DFT results

Q: What does DFT (r2SCAN) give for KTeO2Br [P21/m]?
A: The distance to the next valence band is 0.00 eV.

Q: What does r²SCAN+U give for LaInMo2O8 [No. 164]?
A: The distance to the next valence band is 1.14 eV.

Q: What does r²SCAN+rVV10 give for NaBaYCl6 [No. 163]?
A: The distance to the next valence band is 0.00 eV.

Q: What does DFT (r2SCAN) give for Zr(AsO4)F [No. 12]?
A: The distance to the next valence band is 0.03 eV.

Q: What does DFT (r2SCAN) give for Cu2ZrSn2S5 [C2/m]?
A: The distance to the next valence band is 0.73 eV.

Task: estimate the r²SCAN+U result for Zn2WO4 [No. 15].
Answer: distance to the next valence band 1.31 eV

Task: estimate the r²SCAN+rVV10 result for thulium sesquitelluride [No. 70].
Answer: distance to the next valence band 0.00 eV

Q: What does DFT (r2SCAN) give for magnesium tetrahydridoborate [No. 102]?
A: The distance to the next valence band is 0.00 eV.